First-principles data

DFT (r2SCAN) predicts that half-Heusler AsCoTi (111) (As-terminated, with Co beneath, from the bulk band edges) has a surface electron affinity (EA) of 4.1 eV. RPA@r2SCAN gives LiMg2Y in No. 123 (superlattice period 1 + 1) a formation energy of -0.1 eV/atom. DFT-PBEsol gives AlLa2LuO6 in No. 6 a formation energy of -3.4 eV/atom. HSE06 with spin–orbit coupling predicts that electrons in ZnSO4·H2O in C2/c has a S at carrier concentration 1e+18 cm⁻³ and T = 600 K of -493 μV K⁻¹, a S at carrier concentration 1e+19 cm⁻³ and T = 600 K of -298 μV K⁻¹ and a S at carrier concentration 1e+20 cm⁻³ and T = 600 K of -124 μV K⁻¹. r2SCAN+U gives FeGa4NaO8 in No. 10 a net magnetic moment μ of 0.0 μB/atom. r2SCAN+rVV10 gives As2Ba2Ga2P in No. 12 a dNN(Ga–P) of 2.36 Å, a dNN(Ga–As) of 2.57 Å and a dNN(Ba–P) of 3.12 Å. DFT-PBEsol predicts that Bi2KO6Sc in No. 146 has a ρ_calc of 6.666 g/cm^3, a mean distance to the closest neighbouring atom of 2.177 Å, an a of 5.709 Å, a c of 15.83 Å and a mean K-site bond distance (CN = 6) of 2.717 Å. DFT (r2SCAN) gives CaN3W in No. 12 a ⟨q_Bader⟩(Ca) of 1.54 e, a ⟨q_Bader⟩(W) of 2.49 e and a ⟨q_Bader⟩(N) of -1.34 e.